We ran r2SCAN on potassium yttrium polyphosphate (KYP4O12) in No. 4 and found that its elastic constant (C44) is 31.8 GPa, its elastic constant (C55) is 54.0 GPa, its elastic constant (C66) is 42.7 GPa, its elastic constant (C15) is -8.6 GPa, its elastic constant (C25) is -13.5 GPa and its elastic constant (C35) is 3.1 GPa.

We ran r2SCAN+rVV10 and r2SCAN on Ba2MgSbAs in No. 36 and found that its elastic constant (C44) is 19.5 GPa, its elastic constant (C55) is 27.1 GPa and its elastic constant (C66) is 24.7 GPa.

We ran r2SCAN+U on nickel metavanadate (NiV2O6) in No. 15 and found that its elastic constant (C11) is 121 GPa, its elastic constant (C12) is 53.2 GPa, its elastic constant (C13) is 51.6 GPa, its elastic constant (C22) is 100 GPa, its elastic constant (C23) is 43.6 GPa and its elastic constant (C33) is 125 GPa.

We ran r2SCAN on Ag2P2O7 in No. 12 and found that its elastic constant (C44) is 60.7 GPa, its elastic constant (C55) is 50.5 GPa, its elastic constant (C66) is 24.7 GPa, its elastic constant (C15) is 14.5 GPa, its elastic constant (C25) is 45.5 GPa and its elastic constant (C35) is 45.2 GPa.

When YNMO (Y2NiMnO6) in No. 12 is calculated with r2SCAN+U, the elastic constant (C46) is -10.9 GPa.

When TiCoZn in P4mm is calculated with r2SCAN, the elastic constant (C11) is 207 GPa, the elastic constant (C12) is 94.1 GPa, the elastic constant (C13) is 98.0 GPa, the elastic constant (C33) is 197 GPa, the elastic constant (C44) is 85.4 GPa and the elastic constant (C66) is 97.5 GPa.

We ran r2SCAN on nickel gold nitride (Ni3AuN) in No. 221 and found that its elastic constant (C11) is 341 GPa, its elastic constant (C12) is 164 GPa and its elastic constant (C44) is 61.3 GPa.

We ran r2SCAN on LuPtSi in Pnma and found that its elastic constant (C44) is 94.9 GPa, its elastic constant (C55) is 77.3 GPa and its elastic constant (C66) is 54.2 GPa.

When Ni2Ge(BO3)2 in No. 148 is calculated with r2SCAN+U+rVV10, the elastic constant (C11) is 294 GPa, the elastic constant (C12) is 109 GPa, the elastic constant (C13) is 74.1 GPa, the elastic constant (C33) is 186 GPa, the elastic constant (C44) is 38.3 GPa and the elastic constant (C14) is -13.9 GPa.

We ran r2SCAN+rVV10 on C2H10N2O12S4Zn3 in C2/c and found that its elastic constant (C44) is 20.5 GPa, its elastic constant (C55) is 14.7 GPa, its elastic constant (C66) is 8.2 GPa, its elastic constant (C15) is 5.4 GPa, its elastic constant (C25) is 3.2 GPa and its elastic constant (C35) is 0.1 GPa.

When La2PdSi3 in Fmmm is calculated with r2SCAN, the elastic constant (C44) is 52.2 GPa, the elastic constant (C55) is 66.5 GPa and the elastic constant (C66) is 53.3 GPa.

We ran r2SCAN+rVV10 on In4SiS4 in No. 9 and found that its elastic constant (C44) is 8.2 GPa, its elastic constant (C55) is 16.9 GPa, its elastic constant (C66) is 10.0 GPa, its elastic constant (C15) is -0.3 GPa, its elastic constant (C25) is 2.7 GPa and its elastic constant (C35) is 5.1 GPa.

We ran r2SCAN on ScMg2Sb in P4/mmm and found that its elastic constant (C11) is 99.3 GPa, its elastic constant (C12) is 48.3 GPa, its elastic constant (C13) is 36.1 GPa, its elastic constant (C33) is 80.7 GPa, its elastic constant (C44) is 41.0 GPa and its elastic constant (C66) is 42.7 GPa.

When UO2(SeO3) in P21/m is calculated with r2SCAN+rVV10, the elastic constant (C46) is 6.5 GPa.

When Sc4Sb2AsP in No. 10 is calculated with r2SCAN, the elastic constant (C11) is 141 GPa, the elastic constant (C12) is 45.0 GPa, the elastic constant (C13) is 59.1 GPa, the elastic constant (C22) is 141 GPa, the elastic constant (C23) is 59.6 GPa and the elastic constant (C33) is 135 GPa.

We ran r2SCAN on Ga8As7N in No. 216 and found that its elastic constant (C11) is 122 GPa, its elastic constant (C12) is 55.1 GPa and its elastic constant (C44) is 59.3 GPa.